First-principles data

With PBEsol+DMFT, we obtain for Fe2Pd3Ni7 (Cmmm) a largest lasting magnetic moment of any d shell in the paramagnetic regime of 2.730 μ_B and a max. instantaneous d moment of 2.893 μ_B.

With r2SCAN meta-GGA, we obtain for Ca3InAl (Cmcm, #63) a color coordinate L* of 81, a CIELAB red-green coordinate a* of 4, a CIE b* of 7 and a CIE 1976 a,b chroma of 8.

Calculations on Pb6Se5 (C2/m, #12) with r2SCAN + spin-orbit coupling (remark: The undoped crystal's own electrons and holes change the coefficient by 10 μV/K or more up to 10²⁰ per cm³ at 300 K, up to 10²¹ at 600 K and up to 10²¹ at 900 K, and the second set's often at heavier doping and lower temperature too. Those values, of which some even have their sign reversed, hang on the overlap, and on giving electrons and holes the same relaxation time. r2SCAN can close a real gap. HSE06 gives these bands no gap) yield an intrinsic conductivity per relaxation time σ/τ at 300 K along the least conductive axis of 37 ×10¹⁸ per Ω m s, an intrinsic conductivity per relaxation time σ/τ at 600 K along the least conductive axis of 42 ×10¹⁸ per Ω m s and an intrinsic conductivity per relaxation time σ/τ at 900 K along the least conductive axis of 48 ×10¹⁸ per Ω m s.

Calculations on Mg2AuCu3 (R-3m, #166) with SevenNet-0 (machine-learned potential) (remark: without LO-TO splitting) yield a top zone-centre optical mode of 296 cm-1.

With r2SCAN meta-GGA, we obtain for hexagonal Al4SiC4 a net spin moment of 0.00 μB/atom.

Calculations on Ga5Al3Se7S (P3m1) with r2SCAN+D3(BJ) (remark: doubtful) yield an electron band mass of 0.28 m0.

Calculations on Fm-3m CaS(100) on F-43m BeSe(110) with r2SCAN+rVV10 yield a work of separation of 0.295 J m-2, a smallest cross-interface atomic separation of 2.12 Å and an interface dipole barrier of -0.978 eV.

Calculations on InAt (Fm-3m) with HSE06 hybrid DFT yield a computed minimum direct band gap of 1.292 eV.

With DD-RSH-CAM, we obtain for a N dopant on an O site (N_O) in Ca2HfZrO6 (P2_1/c, #14) (at (0.14, 0.2, 0.44) on a 4e lattice site) (remark: further charges may be stable) a transition level ε(+2/+3) measured from the VBM of 2.24 eV, a transition level ε(+2/+3) measured down from the CBM of 5.02 eV, a transition level ε(0/+2) measured from the VBM of 2.91 eV, a transition level ε(0/+2) measured down from the CBM of 4.34 eV, an acceptor ionization energy (-1/0) of 3.28 eV and a transition level ε(-1/0) measured down from the CBM of 3.97 eV.

Calculations on Na2Cr(CO3)(SO4) (P2_1/m, #11) with r2SCAN+U yield a 2p orbital population per O atom (occupied states) of 4.8 and an occupied O 2p band centre relative to the VBM of -5.51 eV.

Calculations on neutral interstitial O (O_i) in Pd2AuSn (P4/mmm, #123) (pure-element reservoirs, 32-atom supercell) with r2SCAN meta-GGA yield a formation energy E_f of -0.29 eV.

With r2SCAN meta-GGA, we obtain for HfIrPt (Cmcm, #63) a Hf 5d PDOS at EF (states/eV/Hf atom) of 0.45, an Ir 5d PDOS at EF (states/eV/Ir atom) of 0.63 and a Pt 5d PDOS at EF (states/eV/Pt atom) of 0.34.

Calculations on BaCa7 (Fm-3m, #225) with r2SCAN meta-GGA (remark: metallic, and in good metals electrons carry most of the heat) yield a Pugh's ratio B/G of 1.74, a longitudinal sound velocity vL of 3.81 km/s, a transverse wave speed cT of 2.17 km/s, a mean acoustic wave velocity of 2.41 km/s, a Debye temperature TD of 201 K and a minimum lattice thermal conductivity of 0.35 W/(m K).

Calculations on TaN(11-20) (P-62m) on Na(100) with r2SCAN+rVV10 yield a smallest cross-interface atomic separation of 2.37 Å.

With DFT (PBEsol), we obtain for Ga substituting for Sn in PtAu2Sn3 (R-3c) (1 in 12) an electronic DOS in a window of about ±0.4 eV centered on the Fermi energy of 0.393 states/eV per atom.

Calculations on LiBaIrH6 (F-43m) with DFT (PBEsol) yield an ε∞ (isotropic average) of 4.062, a long-wavelength index of refraction (isotropic average) of 2.015, a birefringence n∥ − n⊥ relative to the optic axis of 0.000 and a lowest zone-centre optic mode frequency (negative when imaginary) of 33.37 cm-1.